crystal & symmetry & system & method & remark & result \\
\hline
Pd$_4$Y$_3$ & No. 148 & - & r²SCAN & - & nearest neighbours (Y–Pd) 2.85 Å; nearest neighbours (Pd–Pd) 2.86 Å \\
Sr$_3$B$_2$S$_6$ & No. 15 & boron-on-sulfur antisite defect (B$_{S}$), frac. coords [0.22, 0.31, 0.78], Wyckoff symbol 8f & r²SCAN with HSE06 band edges & further charges may be stable & transition level above valence band (+3/+2) 0.55 eV; transition level below conduction band (+3/+2) 2.75 eV \\